Cu3S2 (space group #113) | r²SCAN (remark: the magnetic order is undecided) | largest atomic magnetic moment 0.16 μB | magnetisation μ0M 0.10 T | magnitude of the spin polarisation P at the Fermi energy 40 %
Zr-terminated SrZrO3 (010) (orthorhombic perovskite type)/Co (0001) interface | r2SCAN+rVV10 (remark: this method failed a lab check: a work of adhesion's change between two substrates) | separation work 1.45 J m-2 | adhesion work (no more than twice the surface energy of the metal) 1.45 J m-2 | Young's contact angle 116 deg
Ir7Ru (space group #225) | r²SCAN | elastic shear modulus 243 GPa | Young's modulus E 599 GPa | Poisson's ratio (μ) 0.23 | mass per unit volume 21.3 g/cm3 | modulus of hydrostatic compression 373 GPa | universal anisotropic index 0.19
UNa2Cs3Cl9 (space group #164) | r2SCAN+U | U-projected spin moment magnitude from a calculation with spin-orbit coupling 1.76 μB | total spin moment M_spin with spin–orbit coupling (SOC) 1.89 μB per formula unit